Computed values

Q: What does PBEsol give for Co2ZrGe2 [I4/mmm] ((110) plane strained biaxially by +0.8%)?
A: The lowest Γ-point phonon frequency excluding acoustic modes (imaginary reported as negative) is 138.9 1/cm.

Q: What does LAK give for PrPt [Pnma]?
A: The cell length a is 7.529 Å, the lattice parameter b is 4.720 Å and the cell parameter along the c axis is 5.845 Å.

Task: estimate the GW (G₀W₀@HSE06) result for ordered In0.6Ga0.2Al0.2N [R3m] ((10-10) plane strained biaxially by -1.5%).
Answer: theoretical bandgap 1.32 eV

Q: What does HSE06 + spin-orbit coupling give for free carriers (electrons) in cadmium oxalate (CdC2O4) [P2_1/c]?
A: The peak thermoelectric power factor per relaxation time at 300 K is 15 ×10¹⁰ W/(m K² s), the peak thermoelectric power factor per relaxation time at 600 K is 29 ×10¹⁰ W/(m K² s) and the peak thermoelectric power factor per relaxation time at 900 K is 33 ×10¹⁰ W/(m K² s).

Q: What does r2SCAN+U give for Cs2NpBr2Cl4 [I4/mmm]?
A: The mean atoms-in-molecules (AIM) charge on Cs is 0.89 e, the mean atoms-in-molecules (AIM) charge on Np is 2.27 e, the mean atoms-in-molecules (AIM) charge on Br is -0.65 e and the mean atoms-in-molecules (AIM) charge on Cl is -0.69 e.

Q: What does r2SCAN+rVV10 give for InAlSe2S [Cmc2_1]?
A: The mass per unit volume is 4.48 g/cm3, the E_hull (compound itself excluded from the hull) is 39 meV per atom and the E_coh is 3.86 eV/atom.

Q: What does r²SCAN give for Cu5Au4Ga [P-1]?
A: The modulus of elasticity in shear is 31.4 GPa, the modulus of elasticity in tension is 88.1 GPa, the Poisson ratio is 0.40, the mass per unit volume is 13.6 g/cm3, the modulus of hydrostatic compression is 150 GPa and the universal anisotropy factor AU is 1.6.

Q: What does r2SCAN+rVV10 give for Sn substituting for Ga in Co7Ga [Fm-3m] (1 in 4)?
A: The DOS within ~0.4 eV of EF is 0.754 states/eV per atom, the spin polarization near EF is -61.70 %, the M_tot per cell is 47.26 Bohr magnetons and the maximum local spin moment is 1.915 Bohr magnetons.

Q: What does SevenNet-0 (machine-learned potential) give for Ge substituting for Si in Pt3Si [Pnma] (1 in 8)?
A: The ΔE_sub is 0.80 eV.

Q: What does r²SCAN give for Sc2FeRuRh4B2 [P4/mbm]?
A: The K0 is 217 GPa.

Task: estimate the HSE06 result for Bi substituting for As at the Al0.5Ga0.5As/GaAs(001) heterointerface (incorporated dose: 1.56x10^14 at/cm2).
Answer: energy for As-site substitution in the GaAs interior with respect to the main interfacial site 0.00 eV, E(As site, GaAs atomic layer 3) − E(main interface site) 0.00 eV, energy on the As site in the first atomic layer of GaAs relative to the main interface site 0.08 eV and energy for As-site substitution in the Al0.5Ga0.5As interior with respect to the main interfacial site 0.16 eV

Q: What does r²SCAN give for Hf2MoCo [P4/mmm]?
A: The reflection dip wavelength λ_dip is 430 nm and the dip reflectance is 47 %.

Task: estimate the r²SCAN result for a small hole polaron in erbium orthophosphate (ErPO4) [I4_1/amd].
Answer: trapping energy 0.52 eV, energy level above the valence band maximum 1.64 eV and strain energy of the distorted lattice 1.12 eV

Task: estimate the HSE06 result for O-site F adjacent to Hf-site Al in o-hafnium dioxide [Pca2_1] (remark: the host may rearrange around Al_Hf–F_O(+2); the host may rearrange around Al_Hf(+1)).
Answer: association energy (Al_Hf^{+} + F_O^{+} → (Al_Hf-F_O)^{2+}, > 0 is attractive) 0.11 eV

Q: What does r²SCAN give for ReVB2 [Amm2]?
A: The lowest Γ-point phonon frequency excluding acoustic modes (imaginary reported as negative) is 227.7 1/cm.

Q: What does r2SCAN+rVV10 give for Sr6P3N [R-3]?
A: The ΔHf is -1.12 eV/atom.